Calculated properties

film of ZrH on AlP (001) / r2SCAN with HSE06 band edges (remark: this method failed its lab check) / electron barrier 0.45 eV / hole barrier 1.81 eV